Simulation summary

SbAlP2 (P-4m2, no. 115); r2SCAN+D3(BJ); volume of the conventional unit cell (4 atoms): 97.68 Å³; volume per atom: 24.42 Å³